r²SCAN predicts that Ca$_{3}$PdAg (No. 14) has an unscreened plasma frequency of 2.76 eV, a Fermi velocity v$_{F}$ (rms) of 3.87 ×10⁵ m/s, a resistivity–mean free path product (ρλ) of 26.6 ×10⁻¹⁶ Ω m², a minimum unscreened plasma frequency of 2.45 eV, an ω$_{p}$,max of 2.92 eV and a resistivity × MFP along the best axis of 23.8 ×10⁻¹⁶ Ω m².
r²SCAN predicts that MgPd$_{2}$As (No. 62) has an unscreened plasma frequency of 2.78 eV, a Fermi velocity v$_{F}$ (rms) of 4.27 ×10⁵ m/s, a resistivity–mean free path product (ρλ) of 29.0 ×10⁻¹⁶ Ω m², a minimum unscreened plasma frequency of 2.15 eV, an ω$_{p}$,max of 3.30 eV and a resistivity × MFP along the best axis of 20.2 ×10⁻¹⁶ Ω m².